DFT results

At the PET-MAD-S 1.6 (machine-learned potential) level, tetragonal Ba2TiSnO6 in P4/mmm, no. 123 shows a cell volume V of 134.5 Å³, a number of formula units Z of 1 and a volume per atom of 13.45 Å³.

According to r²SCAN+rVV10, cubic Ra2LaFeO6 in Fm-3m, no. 225 (remark: not the ground state) has a cell volume V of 602.6 Å³, a number of formula units Z of 4 and a volume per atom of 15.06 Å³.

According to vdW-DF3-opt2, tetragonal CaPt2Sn in P4/mmm, no. 123 has a cell volume V (Z = 1) of 76.12 Å³ and a volume per atom of 19.03 Å³.

According to MACE-MPA-0 (machine-learned potential), ordered Hf0.5Zr0.5O2 in P-4m2, no. 115 has a cell volume V of 69.21 Å³ and a number of atoms in the cell of 6.

At the r²SCAN level, tetragonal SnHfO4 in P-421m, no. 113 shows a cell volume V (Z = 2) of 147.6 Å³.

According to HSE06, Ba2Zn2PSbO in Cm has a cell volume V of 334.8 Å³ and a number of atoms in the cell of 14.

According to LDA, orthorhombic Al3P2As in Imm2, no. 44 has a cell volume V of 248.9 Å³ and a number of formula units Z of 2.

At the r²SCAN+rVV10 level, TaNb2MoS8 in Cm shows a cell volume V of 460.3 Å³ and a number of formula units Z of 2.